Calculated properties

When Ba2Sn (Fm-3m, #225) is calculated with r²SCAN, the total magnetic moment is 0.00 μB/formula unit. When MnMoO4 (manganese molybdate) (I41/a, #88) is calculated with PBE+U, the total magnetic moment is 0.00 μB/formula unit. When EuCdGeS4 (Ama2, #40) is calculated with BEEF-vdW (remark: in its own antiferromagnetic order), the total magnetic moment is 0.00 μB/formula unit. When LaDyO3 (lanthanum dysprosium oxide) (P3m1, #156) is calculated with r²SCAN (remark: 4f moments left out), the total magnetic moment is 0.00 μB/formula unit.